Calculated properties

## layered antiperovskite Na₄OI₂
DFT-r2SCAN results
ΔE(VB1–VB2): 0.00 eV

## TiGeVO₆ (space group P4₂nm, No. 102)
r²SCAN+U results
first-neighbor distance r(Ge–O): 1.89 angstrom
first-neighbor distance r(Ti–O): 1.90 angstrom
first-neighbor distance r(V–O): 1.91 angstrom

## Y6As2Te3S (space group C2/m)
r²SCAN+rVV10 results
magnitude of C_Q(S): 1.25 MHz
highest S NQR frequency: 0.680 MHz

## TiBr2 (space group P-3m1)
RPBE results
remark: it relaxed far from the starting structure
site-resolved spin magnetic moment of Ti: 1.46 μ_B

## LuPd2Sn (space group Fm-3m)
DFT-r2SCAN results
bulk modulus K: 128 GPa

## USbS₄ (space group C2/m, No. 12)
r²SCAN+rVV10 results
abs(m_spin) on U (SOC): 1.09 μ_B

## SrCuF4 (space group I4/mcm)
DFT-r2SCAN results
ρ_calc: 4.45 g/cc
ΔE vs. competing phases: -11 meV atom⁻¹
E_coh: 4.59 eV per atom

## Fe₆O₇F₅ (space group Pm, No. 6)
r²SCAN+U results
average QTAIM charge of Fe: 1.99 e
average QTAIM charge of O: -1.15 e
average QTAIM charge of F: -0.78 e

## HfVO₄ (space group I4₁md, No. 109)
PET-OMat-S (machine-learned potential) results
lowest optical-branch frequency at the BZ center (negative for an imaginary mode): 92.27 1/cm

## CsNaTe (space group P4/nmm), Te vacancy, in the growth that favours it most
r²SCAN+rVV10 with HSE06 band edges results
remark: further charges may be stable
E_form (E_F at midgap): -0.06 eV

## La₃AlSn₃ (space group C2/m, No. 12)
DFT-r2SCAN results
DOS at E_F: 0.70 per eV per atom

## Mg₃Ti₂VN₆ (space group P1̄, No. 2)
r²SCAN shifted to the HSE06 gap results
static refractive index n(0): 3.29
optical dielectric constant: 10.8
refractive index at 589 nm: 3.09
static electronic birefringence: 0.986
birefringence value (Δn) at λ = 589 nm: 0.936
direct-transition absorption onset at α = 1 × 10⁴ cm⁻¹: 1.46 eV

## TiSn₉O₂₀ (space group C2/m, No. 12), Cl substituting for O, most favourable growth environment for this defect, position 4i, (x, y, z) = (0.06, 0, 0.25)
r²SCAN with HSE06 band edges results
remark: further charges may be stable
defect formation energy of the 0 charge state for E_F at the valence band edge: 2.35 eV

## W₁₂Si₂₃Bi₄As (space group P4/nmm, No. 129)
DFT-r2SCAN results
ρ_calc: 10.02 g/cc
ΔE vs. competing phases: 24 meV atom⁻¹
E_coh: 5.62 eV per atom
Fermi-level density of states: 0.17 per eV per atom

## Ca6Pd2O (space group P21/c)
DFT-r2SCAN results
formation energy: -1.03 eV per atom

## La₂IrPd₃In₂ (space group P3m1, No. 156)
DFT-r2SCAN results
real part of the relative permittivity at 633 nm: -4.2
absorptive part ε_2 of the complex permittivity for 633 nm light: 12

## SnCd₂Te₃ (space group Ama2, No. 40)
DFT-r2SCAN results
formation energy: -0.37 eV per atom

## CsK5F6 (space group C2/m)
DFT-r2SCAN results
formation energy: -2.90 eV per atom

## SrAsO₃ (space group P1, No. 1)
DFT-r2SCAN results
rate of change of the band gap with pressure: 1.2 meV/GPa
calculated V(dE_g/dV): -0.07 eV
calculated a_V (lowest direct gap): -1.01 eV
bulk modulus (K): 53.1 GPa

## Y₃ZnAl₂ (space group P4/mmm, No. 123)
DFT-r2SCAN results
plasma frequency ω_p: 3.30 eV
v_F,rms: 4.63 ×10⁵ m/s
product of electrical resistivity ρ and carrier mean free path λ: 23.3 ×10⁻¹⁶ Ω m²
minimum plasma energy ħω_p: 2.83 eV
max. plasma freq.: 3.51 eV
resistivity–mean free path product along the best axis: 20.4 ×10⁻¹⁶ Ω m²

## La₅PTe₅ (space group C2/m, No. 12)
r²SCAN+rVV10 results
interband ε_2 at 3 eV: 5.5
interband ε_2 at 5 eV: 8.2

## a-(In₂O₃)₀.₄₁₈(SnO₂)₀.₃₄(GeO₂)₀.₂₄₁
DFT-r2SCAN results
remark: a learned potential made the glass
static dielectric constant: 14.771

## BaCa₂Bi₂ (space group P3̄m1, No. 164)
r²SCAN+rVV10 results
volume: 40.1 A^3/atom

## Hg2Ge2AsP3 (space group C2)
HSE06 with spin–orbit coupling results
hole effective mass along the heaviest direction: 0.46 m_0
hole DOS mass m_dh: 0.25 m_0
hole effective density of states (Nv) at 300 K: 3.1e+18 cm^-3

## La₂HfIn₉ (space group P4/mmm, No. 123), neutral vacancy on the La sublattice, in the lanthanum-rich limit
DFT-r2SCAN results
defect formation energy (no ionic relaxation): 3.46 eV

## Mg₅Ag₃In (space group P6₃/mcm, No. 193)
DFT-r2SCAN results
n(Ag 4d) per atom summed over filled states: 9.9
normalized first moment of the occupied Ag 4d projected density of states about E_F: -5.52 eV
n(In 5s) per atom summed over filled states: 1.4
normalized first moment of the occupied In 5s projected density of states about E_F: -5.81 eV
n(In 5p) per atom summed over filled states: 3.1
normalized first moment of the occupied In 5p projected density of states about E_F: -3.35 eV

## Au₆InSb (space group I4/mmm, No. 139)
DFT-HSE06 results
calculated E_g (with SOC): 0.00 eV

## Ag₃Ga₂AlSe₆ (space group I4̄, No. 82), (103) face, 3 Se termination above 3 Ga, from the bulk band edges
DFT-r2SCAN results
surface electron affinity: 4.68 eV

## wurtzite CuI (space group P63mc)
DFT-r2SCAN results
net magnetization: 0.00 μB per atom

## Ba₂FePtO₆ (space group Fm3̄m, No. 225)
r²SCAN+U results
abs(m_spin) on Fe (SOC): 3.94 μ_B
abs(m_spin) on Pt (SOC): 0.35 μ_B
abs(m_spin) on O (SOC): 0.18 μ_B
total spin magnetic moment with spin-orbit coupling: 5.78 μB per formula unit

## Rb₂SmTbO₄ (space group P2/m, No. 10)
DFT-r2SCAN results
formation energy: -2.90 eV per atom

## ZnWO₃F₂ (space group Cmcm, No. 63), Tm substituting for Zn
r²SCAN with HSE06 band edges results
remark: further charges may be stable
emission linewidth at 300 K for hole capture by the 0 charge state: 0.72 eV